Computed values

crystal	space group	system	theory	E_opt (first bright exciton) [eV]
C6H12N2PdS4	P-1, no. 2	-	HSE06+BSE	2.413
PdPbF6	R-3	+1% biaxial strain in the (0001) plane	G0W0+BSE	4.558